With DFT-r2SCAN, we obtain for RhSn2 on c-BN(110) an interfacial energy of 3.66 J/m². Calculations on orthorhombic Al₂Te₅ [No. 36] with r2SCAN+rVV10 and r2SCAN yield a highest thickness-shear piezoelectric coupling K² of 18.8 %, a maximum e_31,f of a clamped film of 1.09 C m⁻² and a maximum energy harvesting figure of merit of 3.1 GPa. With DFT-r2SCAN, we obtain for tetragonal YCo₂Al₂B [No. 123] a bulk modulus of 136 GPa. Calculations on amorphous Ge6Te83Se11 with r2SCAN+rVV10 (remark: a learned potential made the glass; this method failed its lab check; its conductivities tend to be low) yield a 100 K thermal conductivity by the Allen-Feldman (AF) method of 0.133 W/(m·K), a 150 K thermal conductivity by the Allen-Feldman (AF) method of 0.137 W/(m·K), a 200 K thermal conductivity by the Allen-Feldman (AF) method of 0.138 W/(m·K), a 250 K thermal conductivity by the Allen-Feldman (AF) method of 0.139 W/(m·K), a 400 K thermal conductivity by the Allen-Feldman (AF) method of 0.140 W/(m·K) and a 500 K thermal conductivity by the Allen-Feldman (AF) method of 0.140 W/(m·K). Calculations on orthorhombic Pd₃PtZn₄ [No. 47] with DFT-r2SCAN (remark: elastically unstable) yield a C11 of 257 GPa, a C12 of 137 GPa, a C13 of 136 GPa, a C22 of 274 GPa, a C23 of 84.8 GPa and a C33 of 270 GPa. Calculations on Ge on As's site in Rb2AgAs3Se6 [P21/c] (site 4e at 0.34 0.54 0.37) with r2SCAN+rVV10 with HSE06 band edges yield an unpaired electron count at charge +1 of 0.00, an unpaired electron count at charge 0 of 1 and an unpaired electron count at charge -1 of 0.00. With r2SCAN+U, we obtain for a (100)-oriented triclinic Na₃CoO₃ surface [No. 2] (Na termination above Co, from the bulk band edges) a surface ionization potential of 4.10 eV. Calculations on triclinic Pd₇PtAu₄ [No. 2] with DFT-r2SCAN yield a volume per atom of 15.8 Å3/atom.